Simulation summary

PBEsol+U gives LiEuPSe4 (#40) an electronic permittivity of 6.80, a refractive index of 2.61, a birefringence of 0.223, a reflectance below the gap of 0.199, an electronic polarisability of 27.4 Å³ per formula unit and a highest polar longitudinal frequency of 429 cm-1.

r2SCAN with HSE06 band edges predicts that antisite Ca on the La sublattice (CaLa) in Ca4LaO(BO3)3 (#8) (remark: further charges may be stable) has a transition level above valence band (0/-1) of 1.35 eV and a transition level below conduction band (0/-1) of 4.71 eV.

r2SCAN+rVV10 with HSE06 band edges predicts that a N-for-S substitution (NS) in hexagonal CdS (under the most favorable growth conditions for the defect) has a formation energy with Fermi level at valence band top (charge +3) of 3.29 eV, a formation energy with Fermi level at valence band top (charge +2) of 2.94 eV, a formation energy with Fermi level at valence band top (charge 0) of 3.45 eV and a formation energy with Fermi level at valence band top (charge -1) of 4.09 eV.

r2SCAN+U predicts that RbTi4O8 (rubidium titanium oxide) (#8) has an electron effective mass of 4.00 electron masses.

r2SCAN with HSE06 band edges predicts that La on Sr's site in SrZnSn(PO4)2 (P-1) has an emission width at 300 K (hole capture at charge 0) of 0.72 eV.

r2SCAN predicts that Rb3Ca(AsO4)2 (C2/m) has an electrons per atom (filled shells, Rb 4p) of 6.0, a band centre from the valence band top (filled shells, Rb 4p) of -8.43 eV, an electrons per atom (filled shells, As 4s) of 0.5, a band centre from the valence band top (filled shells, As 4s) of -7.38 eV, an electrons per atom (filled shells, As 4p) of 1.2 and a band centre from the valence band top (filled shells, As 4p) of -3.90 eV.

HSE06 predicts that the Ca-Rh compound Ca8Rh (#225) (remark: without LO-TO splitting) has a highest zone-center phonon of 207 cm⁻¹.

PBEsol gives the Ru-Co-Rh compound Ru3Co2Rh3 (#25) (at 7.5 GPa) a density of states within about 0.2 eV of the Fermi level of 1.208 states/eV per atom, a spin polarisation near the Fermi level of 2.45 % and a largest spin moment on one atom of 1.141 μB.

r2SCAN predicts that BaMo2O4(PO4)2 (#14) (temperature: 600 K) has a lattice thermal conductivity within one 100 nm grain (a) of 1.8 W/(m K), a lattice thermal conductivity within one 100 nm grain (b) of 0.99 W/(m K) and a lattice thermal conductivity within one 100 nm grain (c) of 1.0 W/(m K).

r2SCAN gives Cr2SiB2 (Cmmm) a resistivity times mean free path along worst axis of 32.2 ×10⁻¹⁶ Ω m².

HSE06 gives Ge9C(100) (#44) (film 7.7 angstroms in thickness) a surface electron affinity of 4.42 eV.

r2SCAN gives the Ba-Ca-Zn compound Ba2Ca2Zn (#139) a width of hyperbolic range of 0.00 eV and a mean interband ε2 from 800 to 2500 nm of 29.

PET-OMAD-S (machine-learned potential) gives CuAl2SbSe2 (I-4m2) a lowest optical phonon at the zone centre (negative if imaginary) of 54.97 cm⁻¹, a mean lattice thermal conductivity at 300 K of 8.492 W/(m K), a lattice thermal conductivity across the c axis at 300 K of 9.793 W/(m K) and a mean lattice thermal conductivity at 300 K with a single isotope of each element of 8.616 W/(m K).

DD-PBE0 gives N (#194) (at 1 GPa) an onset of strong absorption (10 per μm) of 14.25 eV, a reflectance at 589 nm of 1.907 %, a refractive index at 589 nm of 1.321, an extinction coefficient at 589 nm of 0.000, a refractive index at 193 nm of 1.351 and an extinction coefficient at 193 nm of 0.000. Measurements on N2 (solid) at ambient pressure find a refractive index of 1.22 (4 K).

r2SCAN predicts that the Mg-Zr compound Mg7Zr (#139) has an elastic constant (C11) of 70.5 GPa, an elastic constant (C12) of 34.1 GPa, an elastic constant (C13) of 36.1 GPa, an elastic constant (C33) of 63.9 GPa, an elastic constant (C44) of 51.7 GPa and an elastic constant (C66) of 42.5 GPa.

r2SCAN gives Y3Mg3IrPtCu (#174) a field gradient Vzz (Y) of 4.97 ×10²¹ V/m², a field gradient's asymmetry (Y) of 0.61, a field gradient Vzz (Mg) of -0.50 ×10²¹ V/m², a field gradient's asymmetry (Mg) of 0.06, a quadrupole coupling size (Mg) of 2.41 MHz and a highest NQR line (Mg) of 0.721 MHz.